Within r2SCAN+rVV10, monoclinic Bi4 Pt1 in C2/c, #15 is found to have a wavelength (dip in reflectance) of 600 nm and a reflectance (dip in reflectance) of 57 %.
Within r²SCAN, hexagonal Ga4 La1 Ni6 in P-6m2, #187 is found to have a wavelength (dip in reflectance) of 390 nm and a reflectance (dip in reflectance) of 42 %.